Calculated properties

| formula | symmetry | functional | result |
|---|---|---|---|
| Y4OTe5 | C2/m, no. 12 | MACE-MPA-0 (machine-learned potential) | volume of the conventional unit cell 758.6 Å³; number of formula units Z 2 |
| LuPd2Ag | P4/mmm, no. 123 | HSE06 | volume of the conventional unit cell 70.01 Å³; number of atoms in the cell 4 |